According to r²SCAN+rVV10, NbAg3Te2Se2 [Cmm2] (at 600 K) has a third- to second-order force ratio F_3/F_2 in percent at classical thermal displacements of 30, a Γ_4ph as a percentage of Γ_total for heat-carrying phonons of 41 and an off-diagonal contribution to lattice thermal conductivity in percent of 10.
According to r2SCAN, Ca5Si3 [I4/mcm] has an imaginary part of the dielectric constant due to interband transitions at 3 eV of 12 and an imaginary part of the dielectric constant due to interband transitions at 5 eV of 5.6.
According to r2SCAN, W2Al3Ge [P1] has a Fermi-level density of states of 0.23 per eV per atom.
At the r²SCAN+rVV10 level, the LuMg (110) [Pm-3m]/YAlO3 (100) [Pnma] interface shows a closest atomic contact across the interface of 2.12 Å and an interface dipole of 1.19 eV.